DFT results

According to r2SCAN meta-GGA, Sr2BiInO6 (Pn-3) has an E_above_hull of 30 meV/atom, a cohesive energy of the solid of 4.66 eV per atom, a ρ_calc of 6.90 g/cm^3 and an energy of formation including the spin-orbit interaction of -2.077 eV per atom.

At the r2SCAN+rVV10 level, C12H10CoN2O6 (C2/c) shows an E_above_hull of 179 meV/atom, a cohesive energy of the solid of 5.21 eV per atom and a ρ_calc of 2.04 g/cm^3.

According to r2SCAN+rVV10, BaAu2SiSe3S (P1) has an E_above_hull of 46 meV/atom, a cohesive energy of the solid of 4.11 eV per atom, a ρ_calc of 6.55 g/cm^3 and an energy of formation including the spin-orbit interaction of -0.861 eV per atom.

According to r2SCAN meta-GGA, SrAl3CmO7 (Cmm2) has an E_above_hull of 3 meV/atom, a cohesive energy of the solid of 6.40 eV per atom, a ρ_calc of 5.50 g/cm^3, a M_tot of 0.00 μB per formula unit and an energy of formation including the spin-orbit interaction of -3.375 eV per atom.

According to r2SCAN meta-GGA, Li3Pm2TbSe6 (C2/m) (remark: 4f levels left out) has an E_above_hull of 1 meV/atom and a ρ_calc of 5.40 g/cm^3.

At the r2SCAN meta-GGA level, Ca2AgHgF8 (P-1) shows an E_above_hull of 23 meV/atom, a cohesive energy of the solid of 4.05 eV per atom, a ρ_calc of 5.40 g/cm^3 and an energy of formation including the spin-orbit interaction of -2.835 eV per atom.

According to r2SCAN+U, Ca2MnNbO6 (P2_1/c) has an E_above_hull of 7 meV/atom and a ρ_calc of 4.61 g/cm^3.

According to r2SCAN+rVV10, K3LaU2S6 (C2/m) has an E_above_hull of 2 meV/atom, a cohesive energy of the solid of 5.04 eV per atom, a ρ_calc of 4.64 g/cm^3 and an energy of formation including the spin-orbit interaction of -1.901 eV per atom.